Task: estimate the rev-vdW-DF2 result for ilmenite-type MgGeO3 (R-3).
Answer: cell volume V (hexagonal axes, Z = 6) 296.7 Å³

Task: estimate the PET-OMat-S (machine-learned potential) result for Mn1 Nb1 O3 (R3̄, no. 148).
Answer: cell volume V (hexagonal axes) 364.5 Å³, number of formula units Z 6 and volume per atom 12.15 Å³

Task: estimate the optB88-vdW result for Cd2 Zn1 (Fm3̄m, no. 225).
Answer: cell volume V 270.0 Å³ and number of atoms in the cell 12

Task: estimate the PET-OMAD-S (machine-learned potential) result for CuPt-ordered In₀.₅Ga₀.₅P (R3m, no. 160).
Answer: cell volume V (hexagonal axes) 273.0 Å³, number of atoms in the cell 12 and volume per atom 22.75 Å³

Q: What does rVV10 give for zinc tungstate (I4₁/a, no. 88)?
A: The cell volume V is 280.2 Å³ and the number of formula units Z is 4.

Task: estimate the r²SCAN+rVV10 result for Bi3 S3 Se1 (P2₁/m, no. 11).
Answer: cell volume V (14 atoms) 394.1 Å³

Task: estimate the r2SCAN meta-GGA result for Al3 Sc5 Sr1 (P6₃/mcm, no. 193).
Answer: cell volume V (Z = 2) 415.4 Å³

Task: estimate the DFT (PBEsol) result for Au1 Ti1 Zn4 (P6/mmm, no. 191).
Answer: cell volume V (Z = 1) 88.02 Å³

Q: What does DFT (PBEsol) give for Cs2K2CdAsP (R3m)?
A: The cell volume V (hexagonal axes, Z = 3) is 856.0 Å³.

Task: estimate the HSE06 hybrid DFT result for cubic CaGeO3 perovskite (Pm-3m).
Answer: cell volume V 51.93 Å³ and number of atoms in the cell 5

Q: What does DFT (PBEsol) give for C1 Na1 Np1 O5 (Pmn2₁, no. 31)?
A: The cell volume V (16 atoms) is 229.8 Å³.

Task: estimate the DFT (PBE) result for Ac1 In3 Pd2 (P6/mmm, no. 191).
Answer: cell volume V (6 atoms) 140.8 Å³ and volume per atom 23.46 Å³

Task: estimate the PET-OMAD-S (machine-learned potential) result for ordered Cd₀.₇₅Hg₀.₂₅S₀.₅Se₀.₅ (Pmm2, no. 25).
Answer: cell volume V 212.3 Å³ and number of atoms in the cell 8

Q: What does r2SCAN meta-GGA give for Ag1 I2 Na1 (R3̄m, no. 166)?
A: The cell volume V (hexagonal axes) is 502.3 Å³ and the number of atoms in the cell is 12.

Task: estimate the r2SCAN meta-GGA result for Hg2 S1 Se2 Zn1 (Cmc2₁, no. 36).
Answer: cell volume V 621.4 Å³ and number of atoms in the cell 24

Q: What does r2SCAN meta-GGA give for potassium hexabromoselenate (Fm3̄m, no. 225)?
A: The cell volume V (Z = 4) is 1153 Å³.

Task: estimate the DFT-LDA result for gadolinium aluminate (P3m1, no. 156).
Answer: cell volume V 58.33 Å³ and number of atoms in the cell 5

Task: estimate the MACE-MPA-0 (machine-learned potential) result for K2 Rb1 Se4 Ta1 (I4̄2m, no. 121).
Answer: cell volume V 614.1 Å³ and number of atoms in the cell 16

Q: What does r2SCAN meta-GGA give for Ba1 Cd1 H4 (P2₁/c, no. 14)?
A: The cell volume V is 173.4 Å³ and the number of atoms in the cell is 12.

Q: What does PBE0 give for Mg5B6O14 (C2/c)?
A: The cell volume V (Z = 4) is 967.0 Å³.

Q: What does DFT (PBEsol) give for Ca1 Cu1 Fe1 Ge2 (I4̄m2, no. 119) (remark: not the ground state)?
A: The cell volume V is 168.3 Å³ and the number of formula units Z is 2.

Task: estimate the revPBE+D3 result for antimony arsenide (R3m, no. 160).
Answer: cell volume V (hexagonal axes, 6 atoms) 145.0 Å³ and volume per atom 24.16 Å³

Q: What does HSE06 hybrid DFT give for S2 Se1 Sr3 (P3̄m1, no. 164)?
A: The cell volume V is 171.4 Å³ and the number of atoms in the cell is 6.

Q: What does r²SCANh give for Li1 S2 Sc1 (R3̄m, no. 166)?
A: The cell volume V (hexagonal axes) is 214.4 Å³, the number of formula units Z is 3 and the volume per atom is 17.87 Å³.

Task: estimate the PET-OMAD-S (machine-learned potential) result for Hg1 Pb1 S1 Te1 (P4/mmm, no. 123).
Answer: cell volume V (4 atoms) 107.8 Å³ and volume per atom 26.94 Å³

Task: estimate the vdW-DF-C09 result for Co1 Ir1 Nb1 Ru1 (Pmmm, no. 47).
Answer: cell volume V 54.51 Å³ and number of formula units Z 1

Q: What does PET-MAD-S 1.6+D3(BJ) (machine-learned potential) give for Ga1 In1 S2 (Pm, no. 6)?
A: The cell volume V is 189.2 Å³, the number of formula units Z is 2 and the volume per atom is 23.65 Å³.

Task: estimate the HSE06 hybrid DFT result for SrCaPtAg (C2).
Answer: cell volume V 216.5 Å³ and number of formula units Z 2

Task: estimate the r²SCAN+rVV10 result for Ag1 Ce2 K1 Se4 (Cmcm, no. 63).
Answer: cell volume V 920.0 Å³, number of atoms in the cell 32 and volume per atom 28.75 Å³

Q: What does HSE06 hybrid DFT give for NiAs-type TiSe (P63/mmc)?
A: The cell volume V (Z = 2) is 66.61 Å³.

Task: estimate the r2SCAN meta-GGA result for C2 Co1 Yb1 (Amm2, no. 38).
Answer: cell volume V (8 atoms) 93.52 Å³

Task: estimate the r2SCAN meta-GGA result for Ba4 Mn2 O7 (Cmce, no. 64).
Answer: cell volume V 842.4 Å³ and number of atoms in the cell 52